tetragonal Cl2K5N (P4/mmm, No. 123) was studied in DFT (PBE), where its volume of the conventional unit cell equals 259.7 Å³ and its number of atoms in the cell equals 8.
trigonal GeLaO6Sb (P312, No. 149) was studied in HSE06 hybrid DFT, where its conventional cell volume (Z = 1) equals 118.8 Å³ and its volume per atom equals 13.20 Å³.
cubic F6FeNb (Fm-3m, No. 225) was studied in rVV10, where its unit cell volume (Z = 4) equals 530.3 Å³.
tetragonal Ba2H2Ir (I4/mmm, No. 139) was studied in r2SCAN+D3, where its volume of the unit cell (10 atoms) equals 252.3 Å³.
Within PET-OMAD-S (machine-learned potential), hexagonal diamond Si (P6_3/mmc, No. 194) is found to have a cell volume of 80.13 Å³ and a number of atoms in the cell of 4.
Within r2SCAN meta-GGA, tetragonal As3BiCd4K2Na2 (I4mm, No. 107) is found to have a unit cell volume of 659.3 Å³ and a number of atoms in the cell of 24.
tetragonal Cu3Mg4Pt (P4/mmm, No. 123) was studied in SevenNet-0 (machine-learned potential), where its unit-cell volume equals 125.7 Å³ and its number of formula units Z equals 1.
Within r2SCAN+U, Mn3O2F4 (P42/mnm) is found to have a cell volume V (18 atoms) of 213.3 Å³ and a volume per atom of 11.85 Å³.
Within r2SCAN meta-GGA, hexagonal Te2ZnZr6 (P-62m, No. 189) is found to have a cell volume V (9 atoms) of 196.5 Å³.
Within r2SCAN meta-GGA, RbNaLu2O4 (P-6m2) is found to have a unit-cell volume (8 atoms) of 117.7 Å³ and a volume per atom of 14.71 Å³.
Ho4As3S (I4/mmm) was studied in r2SCAN meta-GGA, where its unit cell volume (Z = 2) equals 370.7 Å³.
Ca4Fe2Al2O11 (C2) was studied in r2SCAN meta-GGA, where its volume of the conventional unit cell (38 atoms) equals 419.9 Å³.
monoclinic Ag2CO3 was studied in HSE06 hybrid DFT, where its volume of the conventional unit cell (12 atoms) equals 164.4 Å³ and its volume per atom equals 13.70 Å³.
monoclinic O2STi2 (C2, No. 5) was studied in SevenNet-l3i5 (machine-learned potential), where its unit cell volume (Z = 4) equals 261.4 Å³.
Within r2SCAN meta-GGA, hexagonal CuMg14Sb (P-6m2, No. 187) is found to have a cell volume V (16 atoms) of 345.1 Å³.
triclinic Na2Se3Sn (P-1, No. 2) was studied in DFT (PBEsol), where its volume of the conventional unit cell (12 atoms) equals 316.4 Å³.
Within r2SCAN meta-GGA, Nb3Fe2Pd (Fd-3m) is found to have a unit cell volume (Z = 16) of 1513 Å³.
Within rev-vdW-DF2, rhombohedral GeSb2Se2Te2 (R3m, No. 160) is found to have a unit cell volume (hexagonal axes, Z = 3) of 599.4 Å³.
rhombohedral AgIn4Pt2 (R-3m, No. 166) was studied in HSE06 hybrid DFT, where its cell volume (hexagonal axes, Z = 3) equals 466.6 Å³ and its volume per atom equals 22.22 Å³.
tetragonal inverse spinel Mg2O4Sn was studied in r2SCAN meta-GGA, where its volume of the unit cell equals 322.6 Å³ and its number of atoms in the cell equals 28.
CsSrTiBr6 (P1) was studied in r2SCAN+U+rVV10, where its unit cell volume equals 295.6 Å³ and its number of formula units Z equals 1.
Within r2SCAN meta-GGA, cubic AuInZr6 (Pm-3, No. 200) is found to have a unit cell volume (8 atoms) of 172.4 Å³.
LaYSc2Au4Ga4 (C2/m) was studied in DFT (PBEsol), where its unit-cell volume equals 475.0 Å³ and its number of atoms in the cell equals 24.
tetragonal Al3NiPtRh (I4/mmm, No. 139) was studied in OFR2, where its volume of the unit cell (24 atoms) equals 312.5 Å³ and its volume per atom equals 13.02 Å³.